AgIn<sub>6</sub>Sn (P4/mmm, No. 123) by MACE-MPA-0 (machine-learned potential) => cell volume 206.5 Å³, number of atoms in the cell 8